Computed values

With r2SCAN+U, we obtain for Na2NiPuO6 (P21/c, monoclinic) a magnetic moment of 0.2 μ_B/atom. Calculations on MnGeO2Br (P21/m) with r2SCAN+U+rVV10 yield a magnetic moment of 0.0 μ_B/atom. With HSEsol, we obtain for a (0001) film of Mn2Ga2Si (about 10 Å thick (on the ordered crystal's own axes), with Al for the outermost Ga) a magnetic moment of 1.0 μ_B/atom. Calculations on La2ZnSb4 (P-4m2, tetragonal) with r²SCAN yield a magnetic moment of 0.0 μ_B/atom. With r²SCAN, we obtain for Ti3MnRh2Al3 (P-62m) a magnetic moment of 0.0 μ_B/atom. With r²SCAN, we obtain for LiGaMo2O8 (P-1, triclinic) a magnetic moment of 0.0 μ_B/atom. With r2SCAN+rVV10, we obtain for HgSbP (C2) a magnetic moment of 0.0 μ_B/atom. With BEEF-vdW, we obtain for GdFe3(BO3)4 (gadolinium iron borate) (R32, rhombohedral) (remark: in its own antiferromagnetic order) a magnetic moment of 0.0 μ_B/atom. Calculations on Ba3ScInN4 (Pnna, orthorhombic) with r²SCAN yield a magnetic moment of 0.0 μ_B/atom. With r2SCAN+rVV10, we obtain for Ta2Mo7S2 (I4/mmm, tetragonal) a magnetic moment of 0.0 μ_B/atom. Calculations on Li3MnPtO6 (C2, monoclinic) with r²SCAN yield a magnetic moment of 0.2 μ_B/atom. With r2SCAN+U, we obtain for Sr3Cu3(PO4)4 (C2/c) a magnetic moment of 0.0 μ_B/atom. Calculations on BaNi2Al5 (Immm, orthorhombic) with r²SCAN yield a magnetic moment of 0.0 μ_B/atom. With r2SCAN+rVV10, we obtain for La4Sb2Te (I-42d, tetragonal) a magnetic moment of 0.0 μ_B/atom. With r²SCAN, we obtain for BaLaZnRuO6 (P1, triclinic) a magnetic moment of 0.0 μ_B/atom. Calculations on CaNi4Au8 (I4/mmm, tetragonal) with r²SCAN yield a magnetic moment of 0.0 μ_B/atom.